Na2HgMnBr6 (R3) | HSE06 | largest absolute integrated magnetization in any Mn atomic sphere 4.54 μ_B
Mo3Se2S2 (P1) | HSE06 | largest absolute integrated magnetization in any Mo atomic sphere 0.47 μ_B
K2SbF6 (P42/mnm) | HSE06 | largest absolute integrated magnetization in any Sb atomic sphere 0.18 μ_B
RbLi2SnF8 (P-1) | HSE06 | largest absolute integrated magnetization in any F atomic sphere 0.48 μ_B
MnBr2Cl2 (C2/c) | HSE06 | largest absolute integrated magnetization in any Mn atomic sphere 3.77 μ_B | largest absolute integrated magnetization in any Br atomic sphere 0.10 μ_B
Cu6InO8Cl (Fm-3m) | HSE06 | largest absolute integrated magnetization in any Cu atomic sphere 0.72 μ_B
InHfF6 (Fm-3m) | HSE06 | largest absolute integrated magnetization in any In atomic sphere 0.26 μ_B
NaYbFeO3 (C2/m) | HSE06 | largest absolute integrated magnetization in any Fe atomic sphere 3.40 μ_B | largest absolute integrated magnetization in any Yb atomic sphere 0.98 μ_B | largest absolute integrated magnetization in any O atomic sphere 0.11 μ_B
Ba3Mn2NbO9 (C2/m) | HSE06 | largest absolute integrated magnetization in any Mn atomic sphere 3.11 μ_B | largest absolute integrated magnetization in any O atomic sphere 0.18 μ_B
K4Mn3F10 (I4/mmm) | HSE06 | largest absolute integrated magnetization in any Mn atomic sphere 4.24 μ_B
KFeBP2O8(OH) (P21/c) | HSE06 | largest absolute integrated magnetization in any Fe atomic sphere 4.09 μ_B
V3O4F2 (P1) | HSE06 | largest absolute integrated magnetization in any V atomic sphere 1.53 μ_B